hexagonal Zr6Ge2Si (#189) by r2SCAN (remark: metallic, and in good metals electrons carry most of the heat) -> bulk over shear modulus 1.71, longitudinal sound speed 5.88 km/s, transverse sound speed 3.37 km/s, mean sound speed 3.75 km/s, Debye temperature 410 K, minimum lattice thermal conductivity 0.95 W/(m K)
Ti3InAl2 (P4/mmm), (110) surface, 8.1 Å film by r²SCAN+SOC -> density of states within about 0.2 eV of the Fermi level 1.066 states/eV per atom
trigonal Hf2ZrRh3 (#164) by r2SCAN -> electrons per atom (filled shells, Hf 5d) 2.8, band centre from the Fermi level (filled shells, Hf 5d) -3.18 eV, electrons per atom (filled shells, Zr 4d) 2.9, band centre from the Fermi level (filled shells, Zr 4d) -2.68 eV, electrons per atom (filled shells, Rh 4d) 8.3, band centre from the Fermi level (filled shells, Rh 4d) -3.26 eV
SrMn(SO4)2 (R-3) by r²SCAN+U -> gap slope with pressure 37.5 meV/GPa, theoretical gap slope with log volume -2.35 eV, theoretical least direct gap slope with log volume -2.54 eV, log moment slope with log volume 0.00, hydrostatic bulk modulus 62.8 GPa
triclinic Dy2Te5O13 (#2) by r²SCAN+rVV10 shifted to the HSE06 gap -> refractive index at 589 nm (at 40° from c) 2.11, refractive index at 589 nm (at 15° from b) 2.14, refractive index at 589 nm (at 38° from a) 2.18
rhombohedral Hg4ZnSeTe4 (#160) by Stillinger-Weber (force field) -> bulk modulus 46 GPa
orthorhombic Y3MgIr2PtZn2 (#38) by r2SCAN -> bulk modulus 110 GPa
monoclinic ScInF4 (#15) by r2SCAN -> bulk modulus 26 GPa
tetragonal CaZnSn2As4 (#82) by Boltzmann equation in r²SCAN+rVV10 -> share of the lattice thermal conductivity that is tunnelling between modes at 300 K by the Boltzmann equation in r2SCAN 8.77 %, ratio of the best direction's lattice thermal conductivity to the worst's at 300 K by the Boltzmann equation in r2SCAN 1.15, lattice thermal conductivity in its worst direction at 300 K by the Boltzmann equation in r2SCAN 1.45 W/(m K), mean width of the phonons, as a share of their frequency, at 300 K by the Boltzmann equation in r2SCAN 2.67 %, mean lattice thermal conductivity in r2SCAN with dispersion forces at 300 K 1.59 W/(m K)
KHg2InBr8 (P-1) by r²SCAN+rVV10 -> volume 32.3 Å³/atom
Ti2VTe4 (C2/m) by r²SCAN+rVV10 -> volume 24.5 Å³/atom
orthorhombic CaZnCo2F8 (#65) by r²SCAN+U -> mean phonon frequency (Ca) 246 cm-1, mean phonon frequency (Zn) 185 cm-1, mean phonon frequency (Co) 214 cm-1, mean phonon frequency (F) 277 cm-1
orthorhombic Sr2Ir2Zn (#71) by r2SCAN -> magnetic moment 0.14 μB/atom
rhombohedral ordered Sr0.25Ca0.75Pd2 (#160) by r2SCAN -> elastic constant (C11) 155 GPa, elastic constant (C12) 76.3 GPa, elastic constant (C13) 70.4 GPa, elastic constant (C33) 161 GPa, elastic constant (C44) 34.0 GPa, elastic constant (C14) -8.5 GPa
tetragonal MnSbO4 (#109) by r²SCAN+U -> nearest neighbours (Mn–O) 1.92 Å, nearest neighbours (Sb–O) 1.98 Å
tetragonal Ga7NSb6 (#119) by r2SCAN (remark: without LO-TO splitting) -> highest zone-center phonon 308 cm-1